DFT results

We ran rVV10 on C46H54Si2 (space group P-1) and found that its cell volume V is 934.1 Å³ and its number of formula units Z is 1.
When K2NiF4-type Ba2PbO4 is calculated with r2SCAN+rVV10, the unit cell volume is 245.4 Å³ and the number of formula units Z is 2.
We ran PBE on WO3 (space group P1) and found that its cell volume is 452.7 Å³ and its number of formula units Z is 7.
When Ca2Zn5Si (space group Cmcm) is calculated with r2SCAN, the unit-cell volume is 607.0 Å³ and the number of atoms in the cell is 32.
When Zr2PtPd (space group Pmn21) is calculated with PBEsol, the volume of the unit cell is 148.6 Å³, the number of atoms in the cell is 8 and the volume per atom is 18.57 Å³.
When FeScO2(OH)2 (space group Fdd2) is calculated with r2SCAN+U, the volume of the conventional unit cell is 563.8 Å³ and the number of atoms in the cell is 64.
We ran r2SCAN on NaMgRhH6 (space group F-43m) and found that its unit cell volume is 313.9 Å³ and its number of formula units Z is 4.
We ran MACE-MPA-0 (machine-learned potential) on Ti4Cu5Ni (space group P4/mmm) and found that its conventional cell volume (10 atoms) is 139.8 Å³.
We ran PBEsol+D3 on Ga3P2N (space group Cc) and found that its volume of the conventional unit cell (24 atoms) is 401.8 Å³.
When PbCO3 (space group Pnma) is calculated with PET-OMAD-S (machine-learned potential), the volume of the conventional unit cell is 293.8 Å³, the number of atoms in the cell is 20 and the volume per atom is 14.69 Å³.
We ran CHGNet 0.3.0 (machine-learned potential) on Ti2W3O12 (space group Pbcn) and found that its unit-cell volume (68 atoms) is 1196 Å³.
We ran MACE-MPA-0 (machine-learned potential) on NbSi (space group Fm-3m) and found that its unit-cell volume (8 atoms) is 132.6 Å³ and its volume per atom is 16.58 Å³.
We ran r2SCAN on SrAuZn (space group Pnma) and found that its unit cell volume is 283.8 Å³ and its number of formula units Z is 4.
We ran r2SCAN on LiZrSe2 (space group P-3m1) and found that its cell volume is 80.96 Å³, its number of atoms in the cell is 4 and its volume per atom is 20.24 Å³.
We ran r2SCAN+rVV10 on L10 AgSbTe2 and found that its unit cell volume (4 atoms) is 110.8 Å³ and its volume per atom is 27.71 Å³.
When Ti2O (space group P42/mnm) is calculated with HSE06, the unit cell volume is 72.21 Å³ and the number of atoms in the cell is 6.
When Sb5O7I (space group P21/c) is calculated with r2SCAN0, the conventional cell volume (52 atoms) is 1036 Å³.
We ran optB88-vdW on CuTaW2 (space group P4mm) and found that its unit cell volume is 62.54 Å³ and its number of formula units Z is 1.
We ran r2SCAN on Na2SrGeS4 (space group I-42m) and found that its unit cell volume (Z = 2) is 385.9 Å³ and its volume per atom is 24.12 Å³.
We ran HSE06 on Al2SeS2 (space group C2/c) and found that its volume of the unit cell is 363.0 Å³ and its number of atoms in the cell is 20.
When Li2MgCdBiSb (space group Pmm2) is calculated with r2SCAN+SOC, the volume of the unit cell (Z = 1) is 152.6 Å³.
We ran BLYP on tetragonal CsAuBr3 perovskite and found that its conventional cell volume (Z = 4) is 837.4 Å³ and its volume per atom is 41.87 Å³.
We ran optB86b-vdW on TmPt2 (space group Fd-3m) and found that its unit cell volume (Z = 8) is 437.5 Å³ and its volume per atom is 18.23 Å³.
We ran r2SCAN on Ba5GeBr4 (space group I4/m) and found that its unit cell volume is 752.8 Å³, its number of formula units Z is 2 and its volume per atom is 37.64 Å³.
When KMgSb (space group P63/mmc) is calculated with PBEsol, the unit cell volume (Z = 2) is 199.1 Å³ and the volume per atom is 33.18 Å³.
When CaAu4Sb2 (space group R-3m) is calculated with PBEsol, the unit-cell volume (hexagonal axes) is 452.4 Å³ and the number of atoms in the cell is 21.
When MgAlGaS2Se2 (space group P1) is calculated with PET-OMAD-S (machine-learned potential), the unit cell volume (7 atoms) is 163.0 Å³.
When LaNiPN (space group P4/nmm) is calculated with r2SCAN, the conventional cell volume (8 atoms) is 117.4 Å³.
When Tl2SnF6 (space group Fm-3m) is calculated with SevenNet-l3i5 (machine-learned potential), the conventional cell volume (Z = 4) is 704.2 Å³ and the volume per atom is 19.56 Å³.
When Rb2Ag2HfTe4 (space group C2/m) is calculated with r2SCAN, the unit cell volume is 579.0 Å³ and the number of atoms in the cell is 18.
When Al3B2P3As2 (space group R3m) is calculated with PBEsol, the volume of the unit cell (hexagonal axes) is 529.0 Å³ and the number of formula units Z is 3.
We ran r2SCAN on HfRh2Pt8 (space group C2/m) and found that its unit cell volume is 338.4 Å³, its number of atoms in the cell is 22 and its volume per atom is 15.38 Å³.